First-principles data

Q: What does DFT-r2SCAN give for BaO6PdSe2 (space group No. 15) (at a temperature of 300 K)?
A: The median mean free path Λ of thermal energy carriers is 7.6 nm, the thermal-conductivity-weighted median phonon group velocity is 1.8 km s⁻¹ and the thermal-conductivity-weighted median phonon lifetime is 4.1 ps.

Task: estimate the DFT-r2SCAN result for Ge3O12Sr3Y2 (space group No. 230) (at a temperature of 600 K).
Answer: median mean free path Λ of thermal energy carriers 18 nm, thermal-conductivity-weighted median phonon group velocity 3.0 km s⁻¹ and thermal-conductivity-weighted median phonon lifetime 4.7 ps

Task: estimate the DFT-r2SCAN result for B2CaS4 (space group No. 66) (at a temperature of 600 K).
Answer: median mean free path Λ of thermal energy carriers 8.2 nm, thermal-conductivity-weighted median phonon group velocity 3.5 km s⁻¹ and thermal-conductivity-weighted median phonon lifetime 2.2 ps

Task: estimate the DFT-r2SCAN result for AgC2MgO6 (space group No. 2) (at a temperature of 600 K).
Answer: median mean free path Λ of thermal energy carriers 9.7 nm, thermal-conductivity-weighted median phonon group velocity 2.9 km s⁻¹ and thermal-conductivity-weighted median phonon lifetime 2.8 ps

Q: What does DFT-r2SCAN give for As4CdGa4S (space group No. 160) (at a temperature of 300 K)?
A: The median mean free path Λ of thermal energy carriers is 94 nm, the thermal-conductivity-weighted median phonon group velocity is 2.4 km s⁻¹ and the thermal-conductivity-weighted median phonon lifetime is 41 ps.

Q: What does DFT-r2SCAN give for chalcopyrite AlCuSe2 (at a temperature of 300 K)?
A: The median mean free path Λ of thermal energy carriers is 150 nm, the thermal-conductivity-weighted median phonon group velocity is 2.5 km s⁻¹ and the thermal-conductivity-weighted median phonon lifetime is 53 ps.

Task: estimate the DFT-r2SCAN result for GdSF (space group P4/nmm) (at 300 K).
Answer: median mean free path Λ of thermal energy carriers 23 nm, thermal-conductivity-weighted median phonon group velocity 2.6 km s⁻¹ and thermal-conductivity-weighted median phonon lifetime 8.1 ps

Q: What does DFT-r2SCAN give for Ba2N3Ta (space group No. 15) (at a temperature of 600 K)?
A: The median mean free path Λ of thermal energy carriers is 7.1 nm, the thermal-conductivity-weighted median phonon group velocity is 2.0 km s⁻¹ and the thermal-conductivity-weighted median phonon lifetime is 3.7 ps.